Computed values

DFT-r2SCAN run on Y3Pd2Al (space group P4/mmm) finished: shortest Y–Pd distance = 3.00 Å, shortest Y–Al distance = 3.15 Å
DFT-PBEsol run on orthorhombic Sc2Zn4AlGa3 (space group C222), constrained to the Y2Zn4AlGa3 lattice finished: lowest zone-center optical phonon frequency (negative if imaginary) = 21.28 1/cm
DFT-r2SCAN run on hexagonal K2PaF6 (space group P-62m) finished: energy above the convex hull = 0.0 meV/atom, energy of cohesion = 5.21 eV atom⁻¹, ρ = 5.03 g cm⁻³, E_form (SOC) = -3.724 eV atom⁻¹
DFT-r2SCAN run on tetragonal GdCo2B2C (space group I4/mmm) finished: principal EFG component Vzz at the C site = -1.46 ×10²¹ V/m², asymmetry parameter η of the C EFG tensor = 0.00
r2SCAN+rVV10 run on triclinic C16H17ClN4OS (space group P-1) finished: principal EFG component Vzz at the O site = -12.4 ×10²¹ V/m², asymmetry parameter η of the O EFG tensor = 0.78, abs(CQ) for O = 7.70 MHz, highest-frequency O NQR line = 2.11 MHz, principal EFG component Vzz at the S site = 19.1 ×10²¹ V/m², asymmetry parameter η of the S EFG tensor = 0.85
DFT-r2SCAN run on BaMg2Al2N4 (space group Cm) finished: NLO coefficient d_powder = 5.86 pm/V, max. d_SHG (all polarizations parallel) = 9.15 pm/V, Miller's ratio = 0.081 pm/V
r2SCAN+rVV10 run on 2H-MoSeS (space group P63mc), at 300 K finished: cubic anharmonic force as a percentage of the harmonic force at classical thermal displacements = 12, percent of heat-carrying phonon scattering due to four-phonon processes = 2, off-diagonal contribution to lattice thermal conductivity in percent = 0.00
r2SCAN+D3(BJ) run on triclinic C12H14N4O6Hg (space group P-1) (remark: doubtful) finished: hole conductivity effective mass (directional harmonic mean) = 3.340 mₑ
r2SCAN+U shifted to the HSE06 gap run on triclinic Li7FeO5F (space group P1) finished: calculated absorption edge offset above Eg = 0.10 eV, direct-transition absorption onset at α = 10 × 10⁴ cm⁻¹ = 2.33 eV, 589 nm absorption coefficient due to k-conserving transitions = 0.00 per μm, limiting efficiency of a 0.5-micrometre-thick solar cell based on the direct absorption spectrum = 15.3 %
r2SCAN+rVV10 with HSE06 band edges run on R-3m Sb2Te2Se(0001)/R-3m Bi2Se3(0001) heterointerface finished: VBO (Sb2Te2Se relative to Bi2Se3) = 0.957 eV, CBO (Sb2Te2Se relative to Bi2Se3) = 0.942 eV
r2SCAN+rVV10 and r2SCAN run on rhombohedral BiInSe2 (space group R3m) finished: average electronic contribution to the dielectric constant = 18.96
DFT-r2SCAN run on Ag2B2Te3Se (space group C2) finished: enthalpy of formation = 0.08 eV atom⁻¹